Calculated properties

formula & symmetry & functional & magnetic moment [μ_B/atom] \\
\hline
HfZrCN & P4/mmm & r2SCAN meta-GGA & 0.00 \\
Ir$_{3}$RhNi$_{2}$ & #15 & r2SCAN meta-GGA & 0.10 \\
Ag2Hg5GeS8 & Cm & r2SCAN+rVV10 & 0.00 \\
CoN & F-43m & r2SCAN meta-GGA & 0.00 \\
ScZr3Zn8 & R3m & r2SCAN meta-GGA & 0.34 \\
UTeF & #187 & r2SCAN meta-GGA & 1.00 \\
Ta3AlC2 & P63/mmc & r2SCAN meta-GGA & 0.00 \\
Ga$_{8}$Rh$_{3}$Y$_{3}$ & #71 & r2SCAN meta-GGA & 0.00 \\